With HSE06+BSE, we obtain for C5FeO5 (space group C2/c) (at p = 1 GPa) an EX (lowest bright state) of 2.499 eV.